Calculated properties

Calculations on Sr₃GeO (space group Imma, #74) with PBEsol yield a unit cell volume (Z = 4) of 500.3 Å³. With r²SCAN, we obtain for Ir₂Si (space group Pnma, #62) a unit cell volume (Z = 4) of 161.4 Å³ and a volume per atom of 13.45 Å³. Calculations on Si (elemental silicon) (space group Cmcm, #63) with LDA yield a unit cell volume of 156.4 Å³ and a number of atoms in the cell of 8. With r2SCAN+U+rVV10, we obtain for MnCuK₂Cl₅ (space group Cmc2₁, #36) a unit cell volume of 860.8 Å³ and a number of formula units Z of 4. Calculations on CeS (cerium monosulfide) (space group Fm3̄m, #225) with vdW-DF2 yield a unit cell volume of 212.4 Å³ and a number of atoms in the cell of 8. With r²SCAN, we obtain for L10 PdPt (space group P4/mmm) a unit cell volume (2 atoms) of 30.18 Å³. With PBEsol, we obtain for InAsS (space group P2₁/m, #11) a unit cell volume of 128.0 Å³, a number of atoms in the cell of 6 and a volume per atom of 21.33 Å³. Calculations on In4AlSb5 (space group I-4m2) with vdW-DF2 yield a unit cell volume of 767.3 Å³, a number of formula units Z of 2 and a volume per atom of 38.37 Å³. Calculations on Ta₃Te (space group Pm3̄n, #223) with PET-MAD-S 1.6 (machine-learned potential) yield a unit cell volume of 145.3 Å³ and a number of atoms in the cell of 8. Calculations on cubic calcium ruthenium trioxide with PBE yield a unit cell volume (Z = 1) of 59.98 Å³. Calculations on IrB (iridium monoboride) (space group Immm, #71) with PBEsol yield a unit cell volume (Z = 4) of 87.45 Å³ and a volume per atom of 10.93 Å³. Calculations on GaCoRuNb (space group F4̄3m, #216) with PBEsol yield a unit cell volume of 218.5 Å³ and a number of formula units Z of 4. With PET-OMat-S (machine-learned potential), we obtain for Ru₂NbTa (space group P4mm, #99) a unit cell volume of 258.6 Å³ and a number of atoms in the cell of 16. With r²SCAN, we obtain for Sn₂Ni₈CoS₂ (space group I4̄m2, #119) a unit cell volume (26 atoms) of 338.5 Å³. Calculations on vacancy-ordered double perovskite Cs2SnCl6 (space group Fm-3m) with r²SCAN yield a unit cell volume of 1143 Å³ and a number of atoms in the cell of 36. With SOGGA, we obtain for CrRuTlO₆ (space group P312, #149) (remark: doubtful) a unit cell volume (Z = 1) of 104.4 Å³ and a volume per atom of 11.60 Å³.